A V_{Cu} center in ErCuS2 in Pnma (in the growth environment that most promotes this defect) was studied in r2SCAN with HSE06 band edges, where its defect formation energy E^f for a mid-gap Fermi level equals -0.23 eV. Within rVV10, SeOF2 (seleninyl difluoride) in P1 (at 1 GPa) (remark: without LO-TO splitting) is found to have an ω_max(Γ) of 926 cm-1. Within r2SCAN, Mg6IrBi2 in P-62m is found to have an absorptive part of the interband relative permittivity at 0.5 eV of 35, an absorptive part of the interband relative permittivity at 0.75 eV of 24, an absorptive part of the interband relative permittivity at 1 eV of 12, an absorptive part of the interband relative permittivity at 1.25 eV of 11, an absorptive part of the interband relative permittivity at 1.5 eV of 13 and an absorptive part of the interband relative permittivity at 2 eV of 19. Cd2Ge3O8 in C2/m was studied in PBEsol, where its minimum optical phonon frequency ω_min at the Γ point (imaginary modes negative) equals 120.5 cm-1, its ε∞ (isotropic average) equals 4.242 and its mean long-wavelength refractive index equals 2.060.